First-principles data

Task: estimate the DFT (r2SCAN) result for the (01-15) surface of rhombohedral Ba3Lu4O9 in R32.
Answer: surface formation energy 1.11 J/m^2

Task: estimate the r²SCAN+rVV10 result for the (010) surface of Ti3SiO in Cmcm.
Answer: surface formation energy 2.31 J/m^2

Task: estimate the DFT (PBEsol) result for the (01-15) surface of LaPdPt2 in R-3m.
Answer: surface formation energy 1.56 J/m^2

Task: estimate the DFT (r2SCAN) result for the (321) surface of cubic NdB3C3 in Pm-3n.
Answer: surface formation energy 1.02 J/m^2

Task: estimate the DFT (PBEsol) result for the (100) surface of monoclinic Sr5Hg2 in C2/c.
Answer: surface formation energy 0.44 J/m^2

Q: What does DFT-LDA give for the (041) surface of orthorhombic TmNi2RuBe2 in Cmmm (NM calculation)?
A: The surface formation energy is 2.57 J/m^2.

Task: estimate the r²SCAN+rVV10 result for the (0001) surface of trigonal Pb2Bi2Te5 in P-3m1 (Te termination above Pb).
Answer: surface formation energy 0.17 J/m^2

Task: estimate the DFT (r2SCAN) result for the (100) surface of cubic Sr2GaNbO6 in Fm-3m.
Answer: surface formation energy 1.28 J/m^2